{"formula": "ZnO2", "sg": "Pa-3", "case": "(001) surface, 7.3 Å film", "xc": "HSE06", "mean NN distance [Å]": 1.665, "slab thickness d between the centres of the outermost atoms [Å]": 5.739, "shortest interatomic distance d_min [Å]": 1.457}
{"formula": "Ca4Mg", "sg": "P-421c, tetragonal", "case": "(0 0 1)-oriented surface, film 15.4 angstroms in thickness", "xc": "r2SCAN", "mean NN distance [Å]": 3.362, "slab thickness d between the centres of the outermost atoms [Å]": 13.75, "shortest interatomic distance d_min [Å]": 3.353}
{"formula": "Pt2Cu", "case": "(0001) slab, ~13 Å thick, outermost Pt replaced by Pd", "xc": "PBEsol", "mean NN distance [Å]": 2.604, "thickness t measured between outermost atomic centres [Å]": 10.81, "distance from a substituent to the closest unsubstituted atom of the slab [Å]": 2.590}
{"formula": "Ca3VN3", "sg": "Cmcm", "case": "(001) surface, 7.5 Å film", "xc": "HSE06", "mean NN distance [Å]": 2.057, "slab thickness d between the centres of the outermost atoms [Å]": 5.157, "shortest interatomic distance d_min [Å]": 1.786}
{"formula": "K2ZnCl2Br2", "sg": "I4/mmm, tetragonal", "case": "at the lattice parameters of K2CdCl2Br2", "xc": "r2SCAN", "mean NN distance [Å]": 2.779, "average nearest-neighbor distance at the 6-coordinate Zn site [Å]": 2.576}
{"formula": "VNi5", "sg": "F-43m, cubic", "case": "at the lattice parameters of TaNi5", "xc": "r2SCAN", "mean NN distance [Å]": 2.434, "average nearest-neighbor distance at the 16-coordinate V site [Å]": 2.732}
{"formula": "Ba2SrMg", "sg": "P4/mmm, tetragonal", "case": "at the lattice parameters of Ba2SrZn", "xc": "r2SCAN", "mean NN distance [Å]": 3.787, "average nearest-neighbor distance at the 8-coordinate Mg site [Å]": 3.654}
{"formula": "C21H12OTe2", "sg": "P2/c, monoclinic", "xc": "r2SCAN+D3(BJ)", "mean NN distance [Å]": 1.213, "average nearest-neighbor distance at the 2-coordinate Te site [Å]": 2.061}